formula, symmetry, case, functional, remark, result, observed
InB3P3As, Cm, at 2 GPa, PBEsol, -, density of states within about 0.2 eV of the Fermi level 0.070 states/eV per atom, -
ZrW2Mo2C5, P3m1, -, r2SCAN, -, density of states within about 0.2 eV of the Fermi level 0.354 states/eV per atom, -
RuNiCuAl2, I4mm, "(110) surface plane, slab thickness = 8.4 Å", HSE06, -, density of states within about 0.2 eV of the Fermi level 0.315 states/eV per atom, -
ordered ScP0.5As0.5, P63/mmc, -, TM, -, density of states within about 0.2 eV of the Fermi level 0.161 states/eV per atom, -
YScGa, -, "slab model of the (100) surface, film thickness ~8 Å, plane indexed on the ordered lattice, In replacing the outermost Ga atoms", HSEsol, -, density of states within about 0.2 eV of the Fermi level 1.137 states/eV per atom, -
Gd2BiO2, I4/mmm, -1% (001) biaxial strain, HSE12s, -, "density of states within about 0.2 eV of the Fermi level 0.105 states/eV per atom; spin polarisation near the Fermi level -1.61 %; largest spin moment on one atom 6.953 μB; energy relative to the unstrained cell 2.381 meV/atom; mean in-plane stress, positive in tension -1.885 GPa", -
In2GaTe2Se, P-3m1, "+3% (11-20) biaxial strain, out-of-plane dimension fixed", PBEsol, doubtful, density of states within about 0.2 eV of the Fermi level 0.436 states/eV per atom, -
PbCd4S3Te2, I4/mmm, -, PBEsol, -, density of states within about 0.2 eV of the Fermi level 0.200 states/eV per atom, -
CrPd3Cu3, -, "(0001) film, about 11 Å thick (on the ordered crystal's own axes)", HSE06, "not the ground state; doubtful: the cells may be in different spin or electronic states, so their differences needn't come from the stated change", density of states within about 0.2 eV of the Fermi level 0.255 states/eV per atom; spin polarisation near the Fermi level 34.52 %; largest spin moment on one atom 3.741 μB, -
Hf4NbN5, I4/m, "(001) surface plane, slab thickness = 9.0 Å", HSE06, -, density of states within about 0.2 eV of the Fermi level 0.292 states/eV per atom, -
FeCr2S4, C2/m, at 3 GPa, HSE06, -, density of states within about 0.2 eV of the Fermi level 0.203 states/eV per atom, -
V3WC4, P4/mmm, -, mBEEF, -, density of states within about 0.2 eV of the Fermi level 0.516 states/eV per atom, -
Sc2IrAgAl4, Amm2, -1% (010) biaxial strain, PBEsol, -, "density of states within about 0.2 eV of the Fermi level 0.462 states/eV per atom; energy relative to the unstrained cell 2.109 meV/atom; mean in-plane stress, positive in tension -1.864 GPa", -
Nb5Al3, Cmmm, -, HSE06, -, density of states within about 0.2 eV of the Fermi level 0.473 states/eV per atom, -
Cu3Sb, I4/mmm, using the Ni3Sb cell parameters, PBEsol, -, "density of states within about 0.2 eV of the Fermi level 0.347 states/eV per atom; mean Fermi velocity 8.503 10⁵ m/s; Drude plasma energy (mean over directions) 8.126 eV; Drude plasma energy (in the basal plane) 8.135 eV; Drude plasma energy (along c) 8.106 eV; resistivity times mean free path, ρλ (mean over directions) 7.323 10⁻¹⁶ Ω m²", -
Cr2Te3, R-3, using the Ti2Te3 cell parameters, HSE06, -, density of states within about 0.2 eV of the Fermi level 0.167 states/eV per atom; spin polarisation near the Fermi level 71.25 %; largest spin moment on one atom 3.505 μB, "unstrained Cr2Te3 (P-31c): ordered moment = 2.1 μB (for Cr, neutron diffraction)"
Ti2WSi6, C222, -, LDA, -, density of states within about 0.2 eV of the Fermi level 0.276 states/eV per atom, -
TiNiAs, P63/mmc, -, AM05, -, density of states within about 0.2 eV of the Fermi level 0.817 states/eV per atom, -
GaAl2P3, Immm, -, WC, -, density of states within about 0.2 eV of the Fermi level 0.429 states/eV per atom, -
MgZr2Rh, P4mm, -, optB88-vdW, -, density of states within about 0.2 eV of the Fermi level 0.516 states/eV per atom; mean Fermi velocity 3.960 10⁵ m/s, -
TiNbCAs, P-3m1, -, optB88-vdW, -, density of states within about 0.2 eV of the Fermi level 0.257 states/eV per atom, -
CuZr2N, R3m, -, LDA, -, density of states within about 0.2 eV of the Fermi level 0.474 states/eV per atom; mean Fermi velocity 2.902 10⁵ m/s, -
Ta2C, R-3m, -, HSE06, -, density of states within about 0.2 eV of the Fermi level 0.460 states/eV per atom; mean Fermi velocity 4.296 10⁵ m/s, -
Fe3Co3Pt2Ni2, P4mm, "(110) surface plane, slab thickness = 3.9 Å", r2SCAN, -, density of states within about 0.2 eV of the Fermi level 0.703 states/eV per atom; spin polarisation near the Fermi level -52.87 %; largest spin moment on one atom 3.225 μB, -
Mo3Co4Sn2, P-3m1, -, HISS, -, density of states within about 0.2 eV of the Fermi level 0.331 states/eV per atom; spin polarisation near the Fermi level 20.76 %; largest spin moment on one atom 1.832 μB, -
Ba2Au3Ga, Pmm2, -, OFR2, -, density of states within about 0.2 eV of the Fermi level 0.557 states/eV per atom, -
NbV2Si6, C222, using the NbV2Ge6 cell parameters, revTPSS, -, density of states within about 0.2 eV of the Fermi level 0.525 states/eV per atom, -
ordered Sc3Te0.5Se0.5, Amm2, +1% (001) biaxial strain, LDA, "doubtful: the average over energy may be far from the value at the Fermi level itself, and can even change the other way", density of states within about 0.2 eV of the Fermi level 1.226 states/eV per atom, -
W2N, P63/mmc, +0.8% biaxial strain in the (0001) plane, MS2, -, density of states within about 0.2 eV of the Fermi level 0.638 states/eV per atom, -
LaNiCuSi2, P4/nmm, "(100) surface plane, slab thickness = 8.2 Å", HSE06, -, density of states within about 0.2 eV of the Fermi level 0.445 states/eV per atom, -
Nb7Mo, P4/mmm, -1.5% (110) biaxial strain, PBEsol, -, "density of states within about 0.2 eV of the Fermi level 1.220 states/eV per atom; energy relative to the unstrained cell 4.545 meV/atom; mean in-plane stress, positive in tension -2.702 GPa", -
ZrTi2AgN, P4/mmm, "uniaxial strain ∥ [110]: +2%, transverse dimensions constant", PBEsol, -, "density of states within about 0.2 eV of the Fermi level 0.871 states/eV per atom; energy relative to the unstrained cell 5.154 meV/atom; uniaxial stress, positive in tension 5.471 GPa", -